Simulation summary

2H-moly disulfide, B interstitial defect by r²SCAN+rVV10 with HSE06 band edges (remark: further charges may be stable) -> structural relaxation energy after a defect of charge 0 captures a hole 0.13 eV, mean phonon energy of the q → q + 1 hole-capture transition with q = 0 25 meV, lower limit of the Huang-Rhys parameter for hole capture at q = 0 5.1, classical energy barrier for hole capture by multiphonon emission at charge 0 0.79 eV, emission peak energy for radiative hole capture in charge state 0 0.64 eV
β-Ga2O3 [C2/m], interstitial As by HSE (remark: further charges may be stable) -> structural relaxation energy after a defect of charge 0 captures a hole 1.28 eV, mean phonon energy of the q → q + 1 hole-capture transition with q = 0 55 meV, lower limit of the Huang-Rhys parameter for hole capture at q = 0 23.3, classical energy barrier for hole capture by multiphonon emission at charge 0 0.93 eV, emission peak energy for radiative hole capture in charge state 0 2.19 eV